Simulation summary

With r2SCAN+rVV10, we obtain for a film of orthorhombic perovskite YScO3 (100) on body-centered cubic Mo (110) (remark: an idealized interface; this method failed its lab check) a clamped-ion interfacial 1/C of -1.6 m²/F and an excess equivalent oxide thickness Δteq at fixed ionic positions of -0.6 Å. With r2SCAN+rVV10, we obtain for P4mm BaTiO3(210), distorted by relaxation, on Pm-3m RuAl(110) (remark: an idealized interface; this method failed its lab check) a clamped-ion interfacial 1/C of -1.4 m²/F and an excess equivalent oxide thickness Δteq at fixed ionic positions of -0.5 Å. Calculations on P4/nmm LaOF(001) on Fm-3m TaC(100) with r2SCAN+rVV10 (remark: an idealized interface; this method failed its lab check) yield a clamped-ion interfacial 1/C of 0.3 m²/F and an excess equivalent oxide thickness Δteq at fixed ionic positions of 0.1 Å.